Computed values

MgCdZn2O4 (space group I-4m2) | MACE-MPA-0 (machine-learned potential) | cell volume 176.6 Å³ | number of atoms in the cell 16
ScAlO3 perovskite (space group #62) | DFT (PBE) | cell volume (Z = 4) 191.1 Å³
N1 Se1 Ta1 (space group #166) | r2SCAN+rVV10 | cell volume (hexagonal axes, Z = 6) 297.4 Å³
Ba3 Nb2 O7 (space group #139) | DFT (r2SCAN) | cell volume 362.9 Å³ | number of formula units Z 2 | volume per atom 15.12 Å³